First-principles data

formula & space group & functional & volume [Å³ per atom] \\
\hline
cubic MgNbF$_{6}$ & - & r²SCAN & 15.5 \\
KLi3I4 & Pmn21 & r²SCAN & 38.4 \\